{"compound": "LuSi₂NbO₈", "space_group": "I4̄m2, #119", "method": "DFT-PBE", "unit cell volume [Å³]": 267.7, "number of atoms in the cell": 24, "volume per atom [Å³]": 11.15}
{"compound": "Al₉Sc₂Y", "space_group": "P6₃/mmc, #194", "method": "DFT (r2SCAN)", "volume of the unit cell (Z = 2) [Å³]": 426.5}
{"compound": "Sn₃SSe₅", "space_group": "P31m, #157", "method": "r2SCAN+D3(BJ)", "unit cell volume (Z = 1) [Å³]": 231.8}
{"compound": "FeCo2Ga3", "space_group": "P4/mmm", "method": "PET-OMat-S (machine-learned potential)", "volume of the unit cell [Å³]": 71.99, "number of formula units Z": 1}
{"compound": "Ga₂Nb₄BC", "space_group": "P3̄1m, #162", "method": "DFT-PBEsol", "unit-cell volume (Z = 3) [Å³]": 347.0, "volume per atom [Å³]": 14.46}
{"compound": "Bi₂AsSe", "space_group": "C2/m, #12", "method": "HSE12", "cell volume (Z = 2) [Å³]": 216.2}
{"compound": "CaIn₂O₄ (calcium indate)", "space_group": "Cmcm, #63", "method": "hybrid DFT (HSE06)", "cell volume V [Å³]": 353.2, "number of atoms in the cell": 28}
{"compound": "La3Ni4P4O2", "space_group": "I4/mmm", "method": "DFT-PBEsol", "cell volume V (26 atoms) [Å³]": 407.4, "volume per atom [Å³]": 15.67}
{"compound": "Ti4NbV3Si4", "space_group": "I-42m", "method": "SevenNet-l3i5 (machine-learned potential)", "cell volume [Å³]": 362.1, "number of formula units Z": 2}
{"compound": "Mo₄RuNb₃", "space_group": "P4/mmm, #123", "method": "MACE-MPA-0 (machine-learned potential)", "volume of the unit cell [Å³]": 130.6, "number of formula units Z": 1}
{"compound": "Sn₂SiGe₂", "space_group": "Imm2, #44", "method": "optB88-vdW", "conventional cell volume [Å³]": 567.0, "number of formula units Z": 4, "volume per atom [Å³]": 28.35}
{"compound": "GeSi", "space_group": "Fm3̄m, #225", "method": "GFN1-xTB (tight binding)", "unit-cell volume (8 atoms) [Å³]": 147.2, "volume per atom [Å³]": 18.41}
{"compound": "GeSiC", "space_group": "Ima2, #46", "method": "DFT (r2SCAN)", "unit cell volume [Å³]": 163.9, "number of formula units Z": 4}
{"compound": "LiZn2GaS4", "space_group": "I-42m", "method": "DFT-PBEsol", "unit cell volume (Z = 2) [Å³]": 309.7}
{"compound": "AlNaGe", "space_group": "P4/nmm, #129", "method": "MACE-MPA-0 (machine-learned potential)", "unit cell volume [Å³]": 125.2, "number of formula units Z": 2}
{"compound": "Sn₂Ni₂₁P₆", "space_group": "Fm3̄m, #225", "method": "DFT-PBE", "volume of the unit cell (116 atoms) [Å³]": 1365}
{"compound": "PdCoFe₂", "space_group": "Cmmm, #65", "method": "DFT-PBEsol", "volume of the unit cell [Å³]": 193.4, "number of formula units Z": 4}
{"compound": "Mg2FeWO6", "space_group": "P1", "method": "r2SCAN+U", "conventional cell volume [Å³]": 219.2, "number of atoms in the cell": 20}
{"compound": "Sc4InBiN2", "space_group": "P-6m2", "method": "PET-MAD-S 1.6 (machine-learned potential)", "unit cell volume [Å³]": 138.4, "number of formula units Z": 1}
{"compound": "NiCo₂Y₂B₆", "space_group": "Cmmm, #65", "method": "DFT (r2SCAN)", "volume of the conventional unit cell (Z = 2) [Å³]": 228.1}
{"compound": "TaNbP2", "space_group": "P-6m2", "method": "PET-MAD-S 1.6 (machine-learned potential)", "volume of the conventional unit cell [Å³]": 63.37, "number of atoms in the cell": 4}
{"compound": "Li₂Cs₂OIBr", "space_group": "I4mm, #107", "method": "r2SCAN+D3(BJ)-ATM", "unit cell volume [Å³]": 396.4, "number of atoms in the cell": 14}
{"compound": "PdRb₂Br₂ClI", "space_group": "Amm2, #38", "method": "PET-MAD-S 1.6+D3(BJ) (machine-learned potential)", "volume of the conventional unit cell [Å³]": 509.9, "number of atoms in the cell": 14}
{"compound": "Ta (tantalum)", "space_group": "Im3̄m, #229", "method": "MACE-MPA-0 (machine-learned potential)", "volume of the conventional unit cell [Å³]": 36.55, "number of atoms in the cell": 2, "volume per atom [Å³]": 18.27}